Calculated properties

Crystal & Space group & Method & Result \\
\hline
orthorhombic Ca$_{6}$Co(CN$_{2}$)$_{2}$N$_{3}$ & P2$_{1}$2$_{1}$2, no. 18 & r2SCAN & cell volume V 468.8 Å³; number of atoms in the cell 32 \\
monoclinic ordered Si$_{0.5}$Ge$_{0.5}$ & Pm, no. 6 & LDA & cell volume V 168.8 Å³; number of atoms in the cell 8 \\
tetragonal CuGaCl$_{4}$ & I$\bar{4}$, no. 82 & PBE & cell volume V 346.7 Å³; number of formula units Z 2 \\
tetragonal RaCuO$_{2}$ & P4$_{2}$/mmc, no. 131 & r2SCAN+U & cell volume V (Z = 2) 128.0 Å³; volume per atom 16.00 Å³ \\
BaAg2SiTe3Se & Cm & rev-vdW-DF2 & cell volume V (16 atoms) 497.9 Å³; volume per atom 31.12 Å³ \\
MgPtSn & F-43m & r2SCAN & cell volume V (Z = 4) 249.7 Å³ \\
TlPbSCl & Cmcm & r2SCAN+rVV10 & cell volume V (Z = 4) 445.8 Å³ \\
tetragonal SmBe$_{2}$ScS$_{5}$ & P$\bar{4}$m2, no. 115 & r2SCAN+rVV10 & cell volume V (Z = 1) 165.3 Å³ \\